{"formula": "intermetallic La3Ag2Al4", "sg": "C2/m", "xc": "r²SCAN", "energy above the hull (EAH) [meV per atom]": 29, "cohesive energy Ec [eV per atom]": 3.99, "density of states at the Fermi level [per eV per atom]": 0.60, "bare electronic specific heat coefficient γ [mJ/(mol K²)]": 12.69, "mass density [g/cm3]": 5.59}
{"formula": "NiS", "sg": "Fm-3m", "xc": "PBEsol+DMFT", "electronic heat capacity coefficient [mJ/(mol K²)]": 4.204, "lab value": "NiS (NiAs type, P63/mmc): Sommerfeld coefficient = 6 mJ/(mol K²) (approximate, metallic high-temperature or high-pressure phase)"}
{"formula": "intermetallic Nb2V3Al", "sg": "P63/mmc", "xc": "r²SCAN", "energy above the hull (EAH) [meV per atom]": 77, "cohesive energy Ec [eV per atom]": 5.24, "density of states at the Fermi level [per eV per atom]": 1.01, "bare electronic specific heat coefficient γ [mJ/(mol K²)]": 14.34, "mass density [g/cm3]": 6.67}
{"formula": "titanium gallium silicide Ti4GaSi7", "sg": "I-4m2", "xc": "r²SCAN", "energy above the hull (EAH) [meV per atom]": 0.0, "cohesive energy Ec [eV per atom]": 5.07, "density of states at the Fermi level [per eV per atom]": 0.26, "bare electronic specific heat coefficient γ [mJ/(mol K²)]": 7.3, "mass density [g/cm3]": 4.41}